Calculations on P [P-3m1] with HSE06+SOC yield a relaxation-time-normalized electrical conductivity of the undoped crystal at 600 K of 0.0077 ×10¹⁸ per Ω m s and a relaxation-time-normalized electrical conductivity of the undoped crystal at 900 K of 0.18 ×10¹⁸ per Ω m s.
Calculations on tetragonal BaSe2S [#113] with HSE06+SOC yield a relaxation-time-normalized electrical conductivity of the undoped crystal at 900 K of 9.2e-05 ×10¹⁸ per Ω m s.
With HSE06+SOC, we obtain for monoclinic NbBr4 [#12] a relaxation-time-normalized electrical conductivity of the undoped crystal at 900 K of 0.00019 ×10¹⁸ per Ω m s.
Calculations on tetragonal Cu4SiP8 [#88] with HSE06+SOC yield an intrinsic a-axis conductivity per unit relaxation time (σa/τ) at T = 900 K of 0.00011 ×10¹⁸ per Ω m s and a σcc/τ at zero doping and T = 900 K of 0.00011 ×10¹⁸ per Ω m s.
Calculations on AsTeSe [C2/m] with r2SCAN+SOC (remark: The undoped crystal's own electrons and holes change the coefficient by 10 μV/K or more up to 10¹⁹ per cm³ at 600 K and up to 10¹⁹ at 900 K, and the second set's often at heavier doping and lower temperature too. Those values hang on the gap, and on giving electrons and holes the same relaxation time. r2SCAN usually makes a gap too narrow. HSE06 gives these bands a gap of 0.43 eV) yield an electrical conductivity per relaxation time σ/τ of the undoped material in its most conductive direction at 300 K of 0.031 ×10¹⁸ per Ω m s, an electrical conductivity per relaxation time σ/τ of the undoped material in its most conductive direction at 600 K of 0.63 ×10¹⁸ per Ω m s, an electrical conductivity per relaxation time σ/τ of the undoped material in its most conductive direction at 900 K of 3.1 ×10¹⁸ per Ω m s, an intrinsic conductivity per relaxation time σ/τ at 300 K along the second most conductive axis of 0.018 ×10¹⁸ per Ω m s, an intrinsic conductivity per relaxation time σ/τ at 600 K along the second most conductive axis of 0.46 ×10¹⁸ per Ω m s and an intrinsic conductivity per relaxation time σ/τ at 900 K along the second most conductive axis of 2.3 ×10¹⁸ per Ω m s.
With HSE06+SOC, we obtain for monoclinic ordered Hf0.5Ti0.5S3 [#6] an electrical conductivity per relaxation time σ/τ of the undoped material in its most conductive direction at 900 K of 0.0025 ×10¹⁸ per Ω m s, an intrinsic conductivity per relaxation time σ/τ at 900 K along the second most conductive axis of 0.00092 ×10¹⁸ per Ω m s and a σ3/τ (undoped, 900 K) of 6.2e-05 ×10¹⁸ per Ω m s.
With HSE06+SOC, we obtain for WZ InAs an intrinsic a-axis conductivity per unit relaxation time (σa/τ) at T = 300 K of 0.00074 ×10¹⁸ per Ω m s, an intrinsic a-axis conductivity per unit relaxation time (σa/τ) at T = 600 K of 0.073 ×10¹⁸ per Ω m s, an intrinsic a-axis conductivity per unit relaxation time (σa/τ) at T = 900 K of 0.39 ×10¹⁸ per Ω m s, a σcc/τ at zero doping and T = 300 K of 0.00075 ×10¹⁸ per Ω m s, a σcc/τ at zero doping and T = 600 K of 0.075 ×10¹⁸ per Ω m s and a σcc/τ at zero doping and T = 900 K of 0.42 ×10¹⁸ per Ω m s.
With r2SCAN+SOC, we obtain for triclinic C8HCsN4O2 [#2] a relaxation-time-normalized electrical conductivity of the undoped crystal at 900 K of 0.00016 ×10¹⁸ per Ω m s.
Calculations on hexagonal DyMgIn [#189] with DFT-HSE06 yield an intrinsic a-axis conductivity per unit relaxation time (σa/τ) at T = 300 K of 46 ×10¹⁸ per Ω m s, an intrinsic a-axis conductivity per unit relaxation time (σa/τ) at T = 600 K of 46 ×10¹⁸ per Ω m s, an intrinsic a-axis conductivity per unit relaxation time (σa/τ) at T = 900 K of 48 ×10¹⁸ per Ω m s, a σcc/τ at zero doping and T = 300 K of 130 ×10¹⁸ per Ω m s, a σcc/τ at zero doping and T = 600 K of 130 ×10¹⁸ per Ω m s and a σcc/τ at zero doping and T = 900 K of 130 ×10¹⁸ per Ω m s.
With r2SCAN+SOC, we obtain for orthorhombic Bi2OSe2 [#36] (remark: The undoped crystal's own electrons and holes change the coefficient by 10 μV/K or more up to 10¹⁸ per cm³ at 600 K and up to 10¹⁹ at 900 K, and the second set's often at heavier doping and lower temperature too. Those values, of which some even have their sign reversed, hang on the gap, and on giving electrons and holes the same relaxation time. r2SCAN usually makes a gap too narrow. HSE06 gives these bands a gap of 0.79 eV) a relaxation-time-normalized electrical conductivity of the undoped crystal at 300 K of 1e-05 ×10¹⁸ per Ω m s, a relaxation-time-normalized electrical conductivity of the undoped crystal at 600 K of 0.010 ×10¹⁸ per Ω m s and a relaxation-time-normalized electrical conductivity of the undoped crystal at 900 K of 0.13 ×10¹⁸ per Ω m s.
Calculations on tetragonal HgBeTe2 [#122] with r2SCAN+SOC yield an intrinsic a-axis conductivity per unit relaxation time (σa/τ) at T = 600 K of 7.1e-05 ×10¹⁸ per Ω m s, an intrinsic a-axis conductivity per unit relaxation time (σa/τ) at T = 900 K of 0.0070 ×10¹⁸ per Ω m s, a σcc/τ at zero doping and T = 600 K of 3.2e-05 ×10¹⁸ per Ω m s and a σcc/τ at zero doping and T = 900 K of 0.0032 ×10¹⁸ per Ω m s.
Calculations on orthorhombic Ag2HgSnSe2S2 [#42] with r2SCAN+SOC (remark: The undoped crystal's own electrons and holes change the coefficient by 10 μV/K or more up to 10¹⁹ per cm³ at 300 K, up to 10²⁰ at 600 K and up to 10²⁰ at 900 K, and the second set's often at heavier doping and lower temperature too. Those values, of which some even have their sign reversed, hang on the gap, and on giving electrons and holes the same relaxation time. r2SCAN usually makes a gap too narrow. HSE06 gives these bands a gap of 0.59 eV) yield an intrinsic a-axis conductivity per unit relaxation time (σa/τ) at T = 300 K of 0.46 ×10¹⁸ per Ω m s, an intrinsic a-axis conductivity per unit relaxation time (σa/τ) at T = 600 K of 1.6 ×10¹⁸ per Ω m s, an intrinsic a-axis conductivity per unit relaxation time (σa/τ) at T = 900 K of 3.2 ×10¹⁸ per Ω m s, an intrinsic electrical conductivity in the b direction divided by the relaxation time at 300 K of 0.30 ×10¹⁸ per Ω m s, an intrinsic electrical conductivity in the b direction divided by the relaxation time at 600 K of 1.2 ×10¹⁸ per Ω m s and an intrinsic electrical conductivity in the b direction divided by the relaxation time at 900 K of 2.6 ×10¹⁸ per Ω m s.
With r2SCAN+SOC, we obtain for pyrite-type MgTe2 a relaxation-time-normalized electrical conductivity of the undoped crystal at 900 K of 0.0037 ×10¹⁸ per Ω m s.
Calculations on hexagonal TmAuGe [#186] with r2SCAN+SOC (remark: The undoped crystal's own electrons and holes change the coefficient by 10 μV/K or more up to 10²⁰ per cm³ at 300 K, up to 10²⁰ at 600 K and up to 10²⁰ at 900 K, and the second set's often at heavier doping and lower temperature too. Those values, of which some even have their sign reversed, hang on the overlap, and on giving electrons and holes the same relaxation time. r2SCAN can close a real gap) yield a relaxation-time-normalized electrical conductivity of the undoped crystal at 300 K of 27 ×10¹⁸ per Ω m s, a relaxation-time-normalized electrical conductivity of the undoped crystal at 600 K of 31 ×10¹⁸ per Ω m s and a relaxation-time-normalized electrical conductivity of the undoped crystal at 900 K of 37 ×10¹⁸ per Ω m s.
Calculations on orthorhombic ordered HgSe0.25S0.75 [#31] with r2SCAN+SOC (remark: The undoped crystal's own electrons and holes change the coefficient by 10 μV/K or more up to 10¹⁹ per cm³ at 300 K, up to 10²⁰ at 600 K and up to 10²⁰ at 900 K, and the second set's often at heavier doping and lower temperature too. Those values, of which some even have their sign reversed, hang on the overlap, and on giving electrons and holes the same relaxation time. r2SCAN can close a real gap) yield a relaxation-time-normalized electrical conductivity of the undoped crystal at 300 K of 0.83 ×10¹⁸ per Ω m s, a relaxation-time-normalized electrical conductivity of the undoped crystal at 600 K of 2.0 ×10¹⁸ per Ω m s and a relaxation-time-normalized electrical conductivity of the undoped crystal at 900 K of 3.5 ×10¹⁸ per Ω m s.
Calculations on orthorhombic Ca2ZnP2 [#36] with r2SCAN+SOC yield an intrinsic a-axis conductivity per unit relaxation time (σa/τ) at T = 600 K of 3.1e-05 ×10¹⁸ per Ω m s, an intrinsic a-axis conductivity per unit relaxation time (σa/τ) at T = 900 K of 0.0041 ×10¹⁸ per Ω m s, an intrinsic electrical conductivity in the b direction divided by the relaxation time at 600 K of 6.9e-06 ×10¹⁸ per Ω m s, an intrinsic electrical conductivity in the b direction divided by the relaxation time at 900 K of 0.00094 ×10¹⁸ per Ω m s, a σcc/τ at zero doping and T = 600 K of 6.4e-06 ×10¹⁸ per Ω m s and a σcc/τ at zero doping and T = 900 K of 0.00099 ×10¹⁸ per Ω m s.